First-principles data

r2SCAN meta-GGA run on RhZnIn (Cmcm) finished: Rh 4d PDOS at EF (states/eV/Rh atom) = 0.55, Zn 3d PDOS at EF (states/eV/Zn atom) = 0.014, In 5s PDOS at EF (states/eV/In atom) = 0.063, In 5p PDOS at EF (states/eV/In atom) = 0.46
r2SCAN meta-GGA run on BaGa4O7 (P63/m) finished: lattice vibrational free energy at 50 K = 67 meV/atom, lattice vibrational free energy at 100 K = 65 meV/atom, lattice vibrational free energy at 200 K = 56 meV/atom, lattice vibrational free energy at 298 K = 39 meV/atom, lattice vibrational free energy at 600 K = -47 meV/atom, lattice vibrational free energy at 1000 K = -217 meV/atom
r2SCAN meta-GGA run on Au6AlGe2 (C2/m) finished: elastic modulus c46 = -6.6 GPa
r2SCAN + SOC run on monoclinic CuScTe2 (No. 12), n-type conduction (remark: The undoped crystal's own electrons and holes change the coefficient by 10 μV/K or more up to 10¹⁹ per cm³ at 300 K, up to 10²⁰ at 600 K and up to 10²⁰ at 900 K, and the second set's often at heavier doping and lower temperature too. Those values, of which some even have their sign reversed, hang on the gap, and on giving electrons and holes the same relaxation time. r2SCAN usually makes a gap too narrow. HSE06 gives these bands a gap of 0.48 eV) finished: largest ratio of power factor to scattering time at 300 K = 14 ×10¹⁰ W/(m K² s), largest ratio of power factor to scattering time at 600 K = 41 ×10¹⁰ W/(m K² s), largest ratio of power factor to scattering time at 900 K = 62 ×10¹⁰ W/(m K² s)
HSE06+D3 run on orthorhombic InGaS3 (No. 36), ε_biax = -1.5% in the (010) plane (remark: doubtful: the cell isn't fully relaxed) finished: volume per atom = 22.1 Å³ per atom
r2SCAN + SOC run on cubic ZrNi4Ru (No. 216) finished: Zr orbital moment for magnetization along the a axis = -0.005 Bohr magnetons, Ni orbital moment for magnetization along the a axis = 0.032 Bohr magnetons, Ru orbital moment for magnetization along the a axis = 0.063 Bohr magnetons
r2SCAN+rVV10 run on amorphous Si50Se50 (remark: a learned potential made the glass; its conductivities tend to be high) finished: 300 K min. thermal conductivity (Cahill-Pohl) = 0.44 W m⁻¹ K⁻¹, Cahill-Pohl lower limit to the thermal conductivity at high T = 0.46 W m⁻¹ K⁻¹, longitudinal acoustic (LA) sound velocity vLA = 3.47 km/s, transverse sound velocity = 2.01 km/s
r2SCAN+rVV10 run on orthorhombic SrSn(111)/orthorhombic Sr2Ge(001) (remark: this method failed a lab check: work of separation) finished: ideal work of separation (W_sep) = 0.89 J m-2
r2SCAN meta-GGA run on monoclinic PbY8Ta3O21 (0 0 1) (No. 5) (remark: may be polar) finished: surface energy = 1.22 J m-2
r2SCAN meta-GGA run on tetragonal Ag9ZnAl2 (No. 123) finished: density of electronic states g(E) within roughly 0.4 eV on either side of the Fermi level = 0.279 states/eV per atom
DFT (PBEsol) run on Bi3SbO2S4 (Cm), at 6 GPa finished: hole conductivity effective mass (directional harmonic mean) = 0.838 m0
r2SCAN+U+rVV10 run on Cs2VCl6 (I4/mmm) finished: 300 K effective density of valence-band states NV = 1.6e+20 per cm³, valence-band separation Ev1 − Ev2 within the VBM spin channel = 0.37 eV, E_VBM − E_VBM(opposite spin) = 0.40 eV
r2SCAN with HSE06 band edges run on weberite calcium pyroantimonate, Si_Sb defect, 4d site at (0.25, 0.25, 0.75) (remark: further charges may be stable) finished: emission bandwidth at 300 K for electron capture by a center of charge 0 = 0.77 eV
r2SCAN with HSE06 band edges run on YSc2N3 (P-3m1), interstitial N (remark: further charges may be stable) finished: charge-state transition level (+2/+3) under the CBM = 0.79 eV, charge-state transition level (+1/+2) referenced to the VBM = 0.37 eV, charge-state transition level (0/+1) referenced to the VBM = 0.75 eV
r2SCAN meta-GGA run on tetragonal Ni3Zn5 (No. 139) finished: L* (CIELAB colour) = 75, a* value = 10, CIE b* = 5, CIELAB chroma = 11
r2SCAN+rVV10 run on monoclinic C10H8MnO6 (No. 15) finished: elastic modulus c44 = 6.5 GPa, elastic modulus c55 = 11.9 GPa, elastic modulus c66 = 7.3 GPa, elastic modulus c15 = 4.0 GPa, elastic modulus c25 = -4.9 GPa, elastic modulus c35 = 0.7 GPa
r2SCAN meta-GGA run on orthorhombic SmBS3 (No. 33) finished: formation energy = -1.46 eV per atom
r2SCAN meta-GGA run on monoclinic Rb2YCu3F12 (No. 5) finished: formation energy = -2.66 eV per atom
r2SCAN+rVV10 with HSE06 band edges run on Sb8Se3S9 (P-1), Sn on Sb's site, site 2i at 0.14 0.82 0.53 finished: charge-state transition level (-1/+1) referenced to the VBM = 0.57 eV, charge-state transition level (-1/+1) under the CBM = 1.11 eV
DD-r2SCANH with spin-orbit coupling run on Y2ZrO5 (Pnma) finished: DD-r2SCANH minimum direct gap minus fundamental gap = 0.00 eV
r2SCAN + SOC run on orthorhombic Sr5P4 (No. 64), n-type conduction (remark: The undoped crystal's own electrons and holes change the coefficient by 10 μV/K or more up to 10¹⁸ per cm³ at 900 K, and the second set's often at heavier doping and lower temperature too. Those values hang on the gap, and on giving electrons and holes the same relaxation time. r2SCAN usually makes a gap too narrow. HSE06 gives these bands a gap of 1.49 eV) finished: thermoelectric power at 900 K and a carrier density of 1e+18 cm⁻³ = -436 μV K⁻¹, thermoelectric power at 900 K and a carrier density of 1e+19 cm⁻³ = -578 μV K⁻¹, thermoelectric power at 900 K and a carrier density of 1e+20 cm⁻³ = -386 μV K⁻¹, thermoelectric power at 900 K and a carrier density of 1e+21 cm⁻³ = -183 μV K⁻¹
HSE06 hybrid DFT run on orthorhombic cesium auride (CsAu) (No. 63) finished: computed Eg (direct) = 0.420 eV
r2SCAN meta-GGA run on monoclinic ordered Mg0.7Zn0.3 (No. 12) finished: bulk resistivity times mean free path along the axis where the product is largest = 12.2 ×10⁻¹⁶ Ω m²
r2SCAN meta-GGA run on trigonal Sc3PdCu8 (No. 156) finished: real part of the relative permittivity at 633 nm = -3.9, imaginary part of the dielectric function at 633 nm = 16